DFT results

rev-vdW-DF2 run on monoclinic TiZr3Se12 in Cm finished: conventional cell volume = 746.4 Å³, number of atoms in the cell = 32
HSEsol run on rhombohedral IrPt7O15F in R3 finished: conventional cell volume (hexagonal axes, 72 atoms) = 691.9 Å³